[AM05] CdSnO₃ (space group No. 155): unit cell volume (hexagonal axes) = 396.0 Å³, number of atoms in the cell = 30, volume per atom = 13.20 Å³
[r²SCAN] Sc6RhZn3 (space group P21/m): unit cell volume (Z = 2) = 384.6 Å³
[DFT-LDA] AlB3P2As2 (space group P3m1): unit cell volume (8 atoms) = 112.6 Å³
[r²SCAN] ThPt₂Si (space group No. 62): unit cell volume (16 atoms) = 302.7 Å³, volume per atom = 18.92 Å³
[GGA-PBE] LuPt (space group P63/mmc): unit cell volume = 90.84 Å³, number of atoms in the cell = 4
[r2SCAN+rVV10] ZrO(NO₃)₂ (space group No. 163): unit cell volume (Z = 2) = 236.8 Å³, volume per atom = 11.84 Å³
[GGA-PBEsol] orthorhombic ZnGeN₂ (space group No. 33): unit cell volume (16 atoms) = 181.2 Å³, volume per atom = 11.33 Å³
[r²SCAN] Ca₆Tl₂O (space group No. 225): unit cell volume (Z = 4) = 977.5 Å³, volume per atom = 27.15 Å³
[r²SCAN] Ge7CF32 (space group I-43m): unit cell volume = 1260 Å³, number of formula units Z = 2
[r²SCAN] LaAl (space group No. 63): unit cell volume (16 atoms) = 425.0 Å³
[GGA-PBE] LaZn₂Al (space group No. 63): unit cell volume = 350.4 Å³, number of atoms in the cell = 16
[r²SCAN] VSbO₄ (space group No. 14): unit cell volume = 132.2 Å³, number of atoms in the cell = 12